{"formula": "3R-Se2W", "case": "conduction electrons", "xc": "HSE06+SOC", "highest power factor over relaxation time (with a coefficient of at least 100 microvolt per K, 300 K) [×10¹⁰ W/(m K² s)]": 8.4}
{"formula": "monoclinic Br4Cs2O2U", "sg": "P21/c", "case": "conduction electrons", "xc": "r2SCAN+SOC", "remark": "The undoped crystal's own electrons and holes change the coefficient by 10 μV/K or more up to 10¹⁸ per cm³ at 900 K, and the second set's often at heavier doping and lower temperature too. Those values hang on the gap, and on giving electrons and holes the same relaxation time. r2SCAN usually makes a gap too narrow; The electrons are so heavy that they may hop rather than move in bands, which the calculation assumes", "highest power factor over relaxation time (300 K) [×10¹⁰ W/(m K² s)]": 0.20, "highest power factor over relaxation time (600 K) [×10¹⁰ W/(m K² s)]": 0.15, "highest power factor over relaxation time (900 K) [×10¹⁰ W/(m K² s)]": 0.12}
{"formula": "orthorhombic O7Sr2Ta2", "sg": "Cmcm", "case": "conduction electrons", "xc": "HSE06+SOC", "highest power factor over relaxation time (300 K) [×10¹⁰ W/(m K² s)]": 4.5, "highest power factor over relaxation time (600 K) [×10¹⁰ W/(m K² s)]": 9.6, "highest power factor over relaxation time (900 K) [×10¹⁰ W/(m K² s)]": 18}
{"formula": "tetragonal GeO4Sn", "sg": "I41md", "case": "holes", "xc": "r2SCAN+SOC", "highest power factor over relaxation time (300 K) [×10¹⁰ W/(m K² s)]": 4.9, "highest power factor over relaxation time (600 K) [×10¹⁰ W/(m K² s)]": 14, "highest power factor over relaxation time (900 K) [×10¹⁰ W/(m K² s)]": 24}